Computed values

[the learned potential PET-OMATPES, at its own relaxed structure and not DFT's] orthorhombic BeOs2U2 [Immm]: volume V after geometry optimisation with a machine-learned force field = 17.89 Å³ per atom, ML-potential energy of formation for structures optimised with the same potential = -0.187 eV/atom, formation energy with respect to competing phases, with relaxations and energies from the same ML interatomic potential = 89 meV per atom
[the learned potential PET-OMat, at its own relaxed structure and not DFT's] monoclinic AlCuIr2Tb2 [C2/m]: volume V after geometry optimisation with a machine-learned force field = 17.84 Å³ per atom, ML-potential energy of formation for structures optimised with the same potential = -0.737 eV/atom, formation energy with respect to competing phases, with relaxations and energies from the same ML interatomic potential = 44 meV per atom
[the learned potential PET-MAD, at its own relaxed structure and not DFT's] tetragonal Ta8TiTe [P4/nmm]: volume V after geometry optimisation with a machine-learned force field = 19.19 Å³ per atom, ML-potential energy of formation for structures optimised with the same potential = -0.137 eV/atom, formation energy with respect to competing phases, with relaxations and energies from the same ML interatomic potential = 28 meV per atom
[the learned potential PET-OMATPES, at its own relaxed structure and not DFT's] monoclinic TaThGdO6 [Pc]: volume V after geometry optimisation with a machine-learned force field = 13.50 Å³ per atom, ML-potential energy of formation for structures optimised with the same potential = -3.700 eV/atom, formation energy with respect to competing phases, with relaxations and energies from the same ML interatomic potential = 34 meV per atom
[the learned potential PET-MAD, at its own relaxed structure and not DFT's] orthorhombic AlGaCaC [Cmcm]: volume V after geometry optimisation with a machine-learned force field = 17.87 Å³ per atom, ML-potential energy of formation for structures optimised with the same potential = -0.248 eV/atom, formation energy with respect to competing phases, with relaxations and energies from the same ML interatomic potential = 189 meV per atom
[the learned potential PET-OMATPES, at its own relaxed structure and not DFT's] tetragonal Mn2Li9P4Cl [I4/m]: volume V after geometry optimisation with a machine-learned force field = 16.04 Å³ per atom, ML-potential energy of formation for structures optimised with the same potential = -0.898 eV/atom, formation energy with respect to competing phases, with relaxations and energies from the same ML interatomic potential = 23 meV per atom
[the learned potential PET-MAD, at its own relaxed structure and not DFT's] tetragonal Ag2CaLi2 [I4/mmm]: volume V after geometry optimisation with a machine-learned force field = 20.76 Å³ per atom, ML-potential energy of formation for structures optimised with the same potential = -0.136 eV/atom, formation energy with respect to competing phases, with relaxations and energies from the same ML interatomic potential = 76 meV per atom
[the learned potential PET-MAD, at its own relaxed structure and not DFT's] rhombohedral Zr2CP [R-3m]: volume V after geometry optimisation with a machine-learned force field = 15.64 Å³ per atom, ML-potential energy of formation for structures optimised with the same potential = -1.258 eV/atom, formation energy with respect to competing phases, with relaxations and energies from the same ML interatomic potential = 39 meV per atom
[the learned potential PET-MAD, at its own relaxed structure and not DFT's] cubic AuRuZr2 [Fm-3m]: volume V after geometry optimisation with a machine-learned force field = 18.86 Å³ per atom, ML-potential energy of formation for structures optimised with the same potential = -0.492 eV/atom, formation energy with respect to competing phases, with relaxations and energies from the same ML interatomic potential = 185 meV per atom
[the learned potential PET-MAD, at its own relaxed structure and not DFT's] tetragonal MgAs2O6 [I-42m]: volume V after geometry optimisation with a machine-learned force field = 21.30 Å³ per atom, ML-potential energy of formation for structures optimised with the same potential = -1.643 eV/atom, formation energy with respect to competing phases, with relaxations and energies from the same ML interatomic potential = 127 meV per atom
[the learned potential PET-MAD, at its own relaxed structure and not DFT's] tetragonal Al8W4La [I4/mmm]: volume V after geometry optimisation with a machine-learned force field = 17.46 Å³ per atom, ML-potential energy of formation for structures optimised with the same potential = -0.176 eV/atom, formation energy with respect to competing phases, with relaxations and energies from the same ML interatomic potential = 86 meV per atom
[the learned potential PET-MAD, at its own relaxed structure and not DFT's] ThTaC2 [R-3m]: volume V after geometry optimisation with a machine-learned force field = 14.26 Å³ per atom, ML-potential energy of formation for structures optimised with the same potential = -0.470 eV/atom, formation energy with respect to competing phases, with relaxations and energies from the same ML interatomic potential = 113 meV per atom
[the learned potential PET-OMATPES, at its own relaxed structure and not DFT's] trigonal Mo2Fe2Tl3O13 [P312]: volume V after geometry optimisation with a machine-learned force field = 14.15 Å³ per atom, ML-potential energy of formation for structures optimised with the same potential = -1.425 eV/atom, formation energy with respect to competing phases, with relaxations and energies from the same ML interatomic potential = 114 meV per atom
[the learned potential PET-MAD, at its own relaxed structure and not DFT's] rhombohedral Zn4Hg3 [R-3m]: volume V after geometry optimisation with a machine-learned force field = 19.80 Å³ per atom, ML-potential energy of formation for structures optimised with the same potential = 0.055 eV/atom, formation energy with respect to competing phases, with relaxations and energies from the same ML interatomic potential = 55 meV per atom
[the learned potential PET-MAD, at its own relaxed structure and not DFT's] NaSc2SbO6 [Cmcm]: volume V after geometry optimisation with a machine-learned force field = 14.74 Å³ per atom, ML-potential energy of formation for structures optimised with the same potential = -2.698 eV/atom, formation energy with respect to competing phases, with relaxations and energies from the same ML interatomic potential = 130 meV per atom
[the learned potential PET-MAD, at its own relaxed structure and not DFT's] trigonal Lu2LiBCl2 [P-3m1]: volume V after geometry optimisation with a machine-learned force field = 18.79 Å³ per atom, ML-potential energy of formation for structures optimised with the same potential = -1.420 eV/atom, formation energy with respect to competing phases, with relaxations and energies from the same ML interatomic potential = 68 meV per atom
[the learned potential PET-OMATPES, at its own relaxed structure and not DFT's] orthorhombic V2MgO5 [Cmcm]: volume V after geometry optimisation with a machine-learned force field = 12.65 Å³ per atom, ML-potential energy of formation for structures optimised with the same potential = -2.680 eV/atom, formation energy with respect to competing phases, with relaxations and energies from the same ML interatomic potential = 39 meV per atom
[the learned potential PET-MAD, at its own relaxed structure and not DFT's] tetragonal Al4Rh4Y [P4/nmm]: volume V after geometry optimisation with a machine-learned force field = 15.77 Å³ per atom, ML-potential energy of formation for structures optimised with the same potential = -1.040 eV/atom, formation energy with respect to competing phases, with relaxations and energies from the same ML interatomic potential = 58 meV per atom
[the learned potential PET-OMATPES, at its own relaxed structure and not DFT's] EuNi2Pt3H4 [P3m1]: volume V after geometry optimisation with a machine-learned force field = 11.58 Å³ per atom, ML-potential energy of formation for structures optimised with the same potential = -0.287 eV/atom, formation energy with respect to competing phases, with relaxations and energies from the same ML interatomic potential = 89 meV per atom
[the learned potential PET-MAD, at its own relaxed structure and not DFT's] trigonal Sn2K [P-3m1]: volume V after geometry optimisation with a machine-learned force field = 36.16 Å³ per atom, ML-potential energy of formation for structures optimised with the same potential = -0.266 eV/atom, formation energy with respect to competing phases, with relaxations and energies from the same ML interatomic potential = 36 meV per atom
[the learned potential PET-OMATPES, at its own relaxed structure and not DFT's] tetragonal ULiF4 [I41/amd]: volume V after geometry optimisation with a machine-learned force field = 15.15 Å³ per atom, ML-potential energy of formation for structures optimised with the same potential = -3.681 eV/atom, formation energy with respect to competing phases, with relaxations and energies from the same ML interatomic potential = 58 meV per atom